First-principles data

When SiS$_2$ [I2$_1$3, cubic] is calculated with DFT-r2SCAN, the unit cell volume (Z = 12) is 1028 Å³.

When Zn$_5$Se$_2$Te$_3$ [Cm, monoclinic] is calculated with MACE-MPA-0+D3(BJ) (machine-learned potential), the unit cell volume is 521.5 Å³ and the number of formula units Z is 2.

We ran DFT-HSE06 on FeZr2 [I4/mcm] and found that its unit cell volume (Z = 4) is 221.6 Å³.

We ran PET-OMAD-S (machine-learned potential) on inverse spinel Cd2SnO4 [Imma] and found that its unit cell volume (28 atoms) is 391.9 Å³.

We ran DFT-PBEsol on NiSi [Pmmn, orthorhombic] and found that its unit cell volume is 45.23 Å³, its number of atoms in the cell is 4 and its volume per atom is 11.31 Å³.

We ran DFT-PBEsol on Hf2NbCN2 [P-3m1] and found that its unit cell volume is 68.22 Å³ and its number of atoms in the cell is 6.

When Mg$_3$Cu$_2$Pb [P4/mmm, tetragonal] is calculated with PET-OMAD-S (machine-learned potential), the unit cell volume (Z = 1) is 110.8 Å³.

We ran DFT-HSE06 on LiCuGa$_2$Te$_4$ [I$\bar{4}$, tetragonal] and found that its unit cell volume is 457.9 Å³, its number of atoms in the cell is 16 and its volume per atom is 28.62 Å³.

We ran DFT-PBEsol on MgB2GeO6 [R-3] and found that its unit cell volume (hexagonal axes, 30 atoms) is 262.5 Å³ and its volume per atom is 8.750 Å³.

When A-type Y$_2$O$_3$ [P$\bar{3}$m1, trigonal] is calculated with DFT-PBE, the unit cell volume is 68.79 Å³ and the number of formula units Z is 1.

When MgInAsTe [Pmn2$_1$, orthorhombic] is calculated with r2SCAN+rVV10, the unit cell volume is 244.2 Å³ and the number of formula units Z is 2.

We ran DFT-r2SCAN on Cs$_2$TiO$_3$ [Cmcm, orthorhombic] and found that its unit cell volume (Z = 4) is 475.2 Å³.